Compound	Space group	Method	Result
AlAg intermetallic	No. 166	SevenNet-0 (machine-learned potential)	volume of the unit cell (hexagonal axes, 6 atoms) 101.7 Å³; volume per atom 16.96 Å³
Zr4GaN2	Cmcm	r2SCAN	volume of the conventional unit cell (28 atoms) 438.2 Å³
barium titanium sulfide	No. 9	r²SCAN+rVV10	volume of the unit cell (20 atoms) 458.0 Å³
strontium cobalt nickel phosphide (SrCoNiP2)	No. 5	PBEsol	unit cell volume 482.4 Å³; number of formula units Z 6
TlBi(AsO4)2	C2	r²SCAN+rVV10	unit cell volume (Z = 2) 323.8 Å³
lanthanum bismuth indium oxide (LaBiIn2O6)	No. 164	PBEsol	conventional cell volume (Z = 1) 153.3 Å³
LiZrIn2 intermetallic	No. 225	r2SCAN	unit-cell volume 339.7 Å³; number of formula units Z 4
Fe2Ga3Al5 intermetallic	No. 4	r2SCAN	conventional cell volume 601.6 Å³; number of formula units Z 4; volume per atom 15.04 Å³
potassium protactinium niobium oxide (KPaNb2O8)	No. 164	r2SCAN	cell volume V 231.6 Å³; number of formula units Z 1; volume per atom 19.30 Å³
Na6Bi2SC4O16	Fd-3	r2SCAN	volume of the conventional unit cell (232 atoms) 2963 Å³
Cs2PdH2	I4/mmm	PET-OMat-S (machine-learned potential)	unit cell volume (Z = 2) 282.5 Å³
pyrite lithium superoxide	-	MACE-MPA-0 (machine-learned potential)	volume of the unit cell 118.1 Å³; number of atoms in the cell 12; volume per atom 9.842 Å³